Simulation summary

With PBE+D3(BJ), we obtain for MoTiSe4 (No. 187) a conventional cell volume (6 atoms) of 121.7 Å³.
With r2SCAN+rVV10, we obtain for CdCrF6 (No. 148) a conventional cell volume (hexagonal axes) of 304.7 Å³ and a number of atoms in the cell of 24.
Calculations on CsLaSi4 (No. 20) with LDA yield a conventional cell volume (24 atoms) of 563.4 Å³.
With r2SCAN, we obtain for K2Li2CdF6 (No. 12) a conventional cell volume (22 atoms) of 331.8 Å³.
With GFN1-xTB (tight binding), we obtain for InGaN2 (Cm) a conventional cell volume of 357.8 Å³ and a number of atoms in the cell of 24.
Calculations on Mg7V (No. 225) with MACE-MPA-0 (machine-learned potential) (remark: not the ground state) yield a conventional cell volume (Z = 4) of 693.7 Å³.
With r2SCAN+rVV10, we obtain for C10H6Br2 (No. 62) a conventional cell volume of 882.0 Å³, a number of atoms in the cell of 72 and a volume per atom of 12.25 Å³.
Calculations on Mg4AuHg3 (P4/mmm) with r2SCAN yield a conventional cell volume of 157.8 Å³ and a number of formula units Z of 1.
With PET-OMat-S (machine-learned potential), we obtain for Zn3HgSTe3 (Pmm2) a conventional cell volume of 230.2 Å³ and a number of formula units Z of 1.
Calculations on Tl6HgTcP8O16F16 (No. 12) with r2SCAN+rVV10 yield a conventional cell volume of 1551 Å³ and a number of atoms in the cell of 96.
Calculations on LiI (No. 164) with r2SCAN+D3(BJ) yield a conventional cell volume (Z = 2) of 127.6 Å³ and a volume per atom of 31.90 Å³.
With r2SCAN, we obtain for TaNb5As2P4 (Imm2) a conventional cell volume of 395.2 Å³, a number of formula units Z of 2 and a volume per atom of 16.47 Å³.
Calculations on GeBr3Cl (No. 31) with r2SCAN+rVV10 yield a conventional cell volume (Z = 2) of 328.3 Å³.
With PBE, we obtain for Zr2VRe3 (No. 194) a conventional cell volume of 207.6 Å³ and a number of atoms in the cell of 12.
Calculations on Rb2InScS4 (P-3m1) with r2SCAN0 yield a conventional cell volume of 196.3 Å³, a number of formula units Z of 1 and a volume per atom of 24.54 Å³.
Calculations on NaTaN2 (No. 166) with r2SCANh yield a conventional cell volume (hexagonal axes) of 142.1 Å³ and a number of formula units Z of 3.
With EAM (force field), we obtain for WAg2Cu (P4/mmm) a conventional cell volume (Z = 1) of 64.69 Å³.
Calculations on K2ScInO4 (No. 10) with HSE06 yield a conventional cell volume (8 atoms) of 113.5 Å³.
With vdW-DF3-opt1, we obtain for C4F12O5Sb2 (C2/c) a conventional cell volume of 1262 Å³, a number of formula units Z of 4 and a volume per atom of 13.72 Å³.
Calculations on ZrSb (Cmcm) with rev-vdW-DF2 yield a conventional cell volume of 562.6 Å³ and a number of atoms in the cell of 24.
Calculations on GaAlSTeSe (No. 1) with HSE06 yield a conventional cell volume (Z = 2) of 270.4 Å³.
Calculations on Sr5Pd (No. 123) with HSE06 yield a conventional cell volume of 270.9 Å³ and a number of atoms in the cell of 6.
Calculations on ScNi (No. 221) with rVV10 yield a conventional cell volume (2 atoms) of 31.96 Å³ and a volume per atom of 15.98 Å³.
Calculations on anti-CdCl2-type Y2C with PBEsol yield a conventional cell volume (hexagonal axes, 9 atoms) of 200.8 Å³.